Task: estimate the r2SCAN+U result for KNa2CeI6 (R3).
Answer: unit cell volume (hexagonal axes) 1299 Å³, number of atoms in the cell 30 and volume per atom 43.30 Å³

Q: What does r²SCAN give for CaCoGa4 (Pmma)?
A: The unit cell volume (Z = 2) is 203.6 Å³.

Task: estimate the r²SCAN result for SrNdGaGeO6 (P-1).
Answer: unit cell volume 225.6 Å³ and number of atoms in the cell 20

Task: estimate the HSE result for LaHf2Cu3In6 (C2/m).
Answer: unit cell volume 505.0 Å³ and number of atoms in the cell 24

Q: What does r2SCAN+rVV10 give for TiNb4Sb2Te2 (C2/m)?
A: The unit cell volume is 384.5 Å³, the number of atoms in the cell is 18 and the volume per atom is 21.36 Å³.

Q: What does PET-OMAD-S (machine-learned potential) give for PtPdAgGa (P4mm)?
A: The unit cell volume (4 atoms) is 59.81 Å³ and the volume per atom is 14.95 Å³.

Q: What does GGA-PBE give for In2AlGaAs4 (P3m1)?
A: The unit cell volume is 212.6 Å³, the number of atoms in the cell is 8 and the volume per atom is 26.57 Å³.

Q: What does PET-OMat-S (machine-learned potential) give for CaNiSi2 (P63/mmc)?
A: The unit cell volume is 140.5 Å³ and the number of atoms in the cell is 8.

Q: What does HISS give for CdHgS2 (P3m1)?
A: The unit cell volume is 303.0 Å³ and the number of formula units Z is 3.

Task: estimate the HISS+SOC result for AuGa4AlSb6 (P3m1).
Answer: unit cell volume 341.2 Å³ and number of formula units Z 1

Task: estimate the r2SCAN+rVV10 result for B2 YAl.
Answer: unit cell volume (2 atoms) 46.39 Å³ and volume per atom 23.20 Å³

Task: estimate the CHGNet 0.3.0 (machine-learned potential) result for Zn2STe (P3m1).
Answer: unit cell volume 198.2 Å³, number of formula units Z 2 and volume per atom 24.77 Å³

Q: What does SevenNet-0 (machine-learned potential) give for BaSrTi2O6 (Pmm2)?
A: The unit cell volume is 129.6 Å³ and the number of atoms in the cell is 10.

Task: estimate the LAK result for Na4LiAl2P (P-6m2).
Answer: unit cell volume 173.4 Å³ and number of atoms in the cell 8

Task: estimate the GGA-PBE result for cubic AlAs.
Answer: unit cell volume 188.0 Å³ and number of atoms in the cell 8

Task: estimate the GGA-PBE result for antiperovskite Tm3InN.
Answer: unit cell volume 105.8 Å³ and number of atoms in the cell 5